Computed values

compound & space group & case & functional & remark & result \\
\hline
Cs3La3CeS8 & R-3m & - & r²SCAN+rVV10 shifted to the HSE06 gap & - & calculated absorption onset relative to the band gap 0.21 eV; energy at which direct absorption first reaches 10 per micrometre 2.93 eV; optical absorption coefficient for vertical transitions at a wavelength of 589 nm 0.00 per μm; η_max of an ideal 0.5 μm thick solar cell (direct transitions only) 7.4 % \\
Al4Ga3InAs8 & #5 & at 4.5 GPa & HSE06 & - & length of lattice vector a 11.24 angstrom; lattice parameter b 11.26 angstrom; unit-cell edge length c 7.955 angstrom; volumetric mass density 4.803 g/cm3; average nearest-neighbor distance 2.423 angstrom; smallest first-neighbour distance of gallium 2.411 angstrom \\
Al6N3PAs2 & #156 & - & HSE06 & - & density of states within about 0.4 eV of the Fermi energy 0.037 states/eV per atom \\
(011)-oriented gamma-Y2Si2O7 surface & #14 & top layer YO, then O & r2SCAN & - & position of filled surface states above the valence band edge 0.43 eV; empty surface state depth below E_C 0.46 eV; mean tensile surface stress (τ_11 + τ_22)/2 1.1 N/m \\
CrZnKTe3 & #11 & - & r²SCAN+rVV10 & - & E above hull 25 meV atom⁻¹; E_coh 3.00 eV/atom; volumetric mass density 5.06 g/cm3; formation energy E_f calculated with spin–orbit coupling (SOC) -0.685 eV/atom \\
Ca3BaTe4 & #194 & - & r²SCAN+rVV10 & - & root-mean-square displacement of Ba along one axis at 298 K 0.106 angstrom; root-mean-square displacement of Ca along one axis at 298 K 0.110 angstrom; root-mean-square displacement of Te along one axis at 298 K 0.103 angstrom \\
tetragonal TbAsO4(100) deposited on orthorhombic CaPtO3(010) & - & - & r²SCAN+rVV10 & - & interface separation energy 0.73 J/m^2; minimum distance across the interface d_min 2.54 angstrom; dipole potential step across the interface 1.67 eV \\
CuGaF6 & C2/m & - & r²SCAN+rVV10 & - & valence-band density-of-states effective mass 17 m₀; valence-band effective DOS at 300 K 1.7e+21 cm^-3; ΔE to next VB (same spin) 0.01 eV \\
PaInSe3 & #63 & - & r²SCAN+rVV10 & - & average Bader charge of In 0.67 e; average Bader charge of Pa 2.16 e; average Bader charge of Se -0.94 e \\
GaBa2GeAs & #59 & - & r²SCAN+rVV10 & - & principal component of the electric field gradient at the arsenic site 14.2 ×10²¹ V/m²; asymmetry parameter of the electric field gradient at As 0.68; magnitude of the As quadrupole coupling constant 107 MHz; highest nuclear quadrupole resonance frequency of arsenic 57.2 MHz \\
(100)-oriented FeMnSi2 surface & #4 & top layer Mn, then Si & r2SCAN & - & out-of-plane displacement of outer manganese atoms (positive away from the slab centre) 0.03 angstrom \\
AlGaPbTe4 & #125 & - & mTASK & - & directionally averaged hole effective mass (harmonic mean) 0.499 m₀ \\
LiTiSi2O6 & C2/c & - & HSE06 & - & net spin moment 0.1 μ_B/atom \\
TiNi4 & I4/m & - & SevenNet-l3i5 (machine-learned potential) & - & bulk modulus 199 GPa \\
Ta32SnSr7O88 & #149 & - & r2SCAN & - & net spin moment 0.0 μ_B/atom \\
Bi3La4N2 & #12 & - & r²SCAN+rVV10 & - & modulus of elasticity in shear 18.3 GPa; elastic modulus 46.2 GPa; Poisson's ratio 0.26; volumetric mass density 7.37 g/cm3; bulk modulus under hydrostatic loading 24.6 GPa; universal elastic anisotropy (A_U) 3.7 \\
LaIn0.625Sc0.375O3 & #62 & configurationally random alloy & r2SCAN & - & formation energy from the elements -3.2 eV/atom \\
Ta2MnBa3O9 & #164 & - & r²SCAN+U & - & elastic constant C11 261 GPa; elastic constant C12 92.6 GPa; elastic constant C13 87.3 GPa; elastic constant C33 269 GPa; elastic constant C44 72.2 GPa; elastic constant C14 8.4 GPa \\
ZnGaAlO4 & Imma & electrons & r²SCAN with spin–orbit coupling & - & Seebeck coefficient (1e+18 cm⁻³ doping, 900 K) -489 μV K⁻¹; Seebeck coefficient (1e+19 cm⁻³ doping, 900 K) -294 μV K⁻¹; Seebeck coefficient (1e+20 cm⁻³ doping, 900 K) -122 μV K⁻¹ \\
CrAu5 & C2/m & - & r2SCAN & - & elastic constant C46 -10.5 GPa \\
W2N3 & P63/mmc & - & r²SCAN+D3(BJ) & - & density of states within about 0.2 eV of the Fermi energy 0.356 states/eV per atom \\
cubic BaNbO3(100) deposited on tetragonal ZrSiO4(110) & - & - & r²SCAN+rVV10 & this method failed a lab check: work of separation & interface separation energy 1.16 J/m^2 \\
hexagonal NiSrO3 & #194 & - & HSE06+BSE & - & optical gap (lowest bright exciton) 2.809 eV \\
PmCuOS & P4/nmm & - & HSE06 & 4f levels left out & calculated band gap 2.9 eV \\
ZnIr2V & #123 & -1% biaxial strain in the (001) plane & r2SCAN & - & relative change in the (001) interplanar spacing 1.398 % \\
HgBaCsBr5 & #15 & - & r²SCAN+rVV10 & - & calculated smallest direct band-gap energy E_g,dir 3.00 eV; calculated fundamental gap including spin–orbit effects 2.88 eV \\
Zn5Cu & #8 & - & r2SCAN & metallic, and in good metals electrons carry most of the heat & bulk modulus divided by modulus of rigidity 1.81; longitudinal sound velocity v_L 4.83 km/s; shear-wave speed c_s 2.72 km/s; Debye sound velocity v_D 3.03 km/s; Debye temperature 379 K; minimum lattice thermal conductivity 1.0 W/m-K \\
Zr2KF8 & #12 & - & r2SCAN & metallic, and in good metals electrons carry most of the heat & bulk modulus divided by modulus of rigidity 1.92; longitudinal sound velocity v_L 5.76 km/s; shear-wave speed c_s 3.20 km/s; Debye sound velocity v_D 3.56 km/s; Debye temperature 456 K; minimum lattice thermal conductivity 1.3 W/m-K \\
MgZnTe2 & P3m1 & - & r²SCAN+rVV10 and r²SCAN & - & position of the strongest Raman peak 130 cm-1; area % of the strongest Raman peak 34; scattering efficiency of the strongest Raman line 23 ×10⁻⁹ per cm per sr; total Raman efficiency S_tot 68 ×10⁻⁹ per cm per sr; mean ε_∞ 6.29 \\
(0001)-oriented InPd8B surface & #156 & - & PBEsol & - & γ_surf 1.4 J/m^2 \\
MnY2O2Se2 & #36 & - & r2SCAN & - & electron effective mass along the a axis 2.4 m₀; electron effective mass along b 2.9 m₀; effective electron mass in the c direction 38 m₀ \\
Hg2Ta3Se6 & R3m & - & r²SCAN+rVV10 & - & volumetric mass density 9.26 g/cm3; signed distance to the hull of all other phases (positive above) 10 meV atom⁻¹; E_coh 4.64 eV/atom; density of states at the Fermi level 0.45 per eV per atom \\